First-principles data

Formula	Space group	Theory	Result
MgBi2O6	P42/mnm	r²SCAN	unit cell volume (Z = 2) 229.6 Å³
LaAg2In2	I4/mmm	r²SCAN	cell volume V (10 atoms) 247.5 Å³; volume per atom 24.75 Å³